DFT results

Hg2Te2SeS3 (space group Cm) | HSE06+D3 | average nearest-neighbor distance around Se (CN = 3): 2.676 Å | average nearest-neighbor distance around S (CN = 3): 2.582 Å